Simulation summary

formula & symmetry & functional & heat capacity at constant pressure at 300 K (r2SCAN) [J/(mol K)] \\
\hline
Ca$_{2}$Zr$_{3}$O$_{8}$ & C2/m & r²SCAN, quasi-harmonic to first order, at constant pressure, with the electrons' part, if any & 257 \\
phosphorus oxynitride (PON) & I4$_{1}$/a & r²SCAN, quasi-harmonic to first order, at constant pressure, with the electrons' part, if any & 41.4 \\
TiVCrAl & F$\bar{4}$3m & r²SCAN, quasi-harmonic to first order, at constant pressure, with the electrons' part, if any & 90.0 \\
Al2Ta6O11 & P-3m1 & r²SCAN, quasi-harmonic to first order, at constant pressure, with the electrons' part, if any & 355 \\
calcite-type chromium borate (CrBO3) & - & r²SCAN, quasi-harmonic to first order, at constant pressure, with the electrons' part, if any & 74.0 \\
PtGeS & Pca2$_{1}$ & r²SCAN, quasi-harmonic to first order, at constant pressure, with the electrons' part, if any & 68.1 \\
V$_{6}$MnGa & Pm$\bar{3}$ & r²SCAN, quasi-harmonic to first order, at constant pressure, with the electrons' part, if any & 187.2 \\
LaTi$_{4}$S$_{8}$ & R$\bar{3}$m & r²SCAN, quasi-harmonic to first order, at constant pressure, with the electrons' part, if any & 299 \\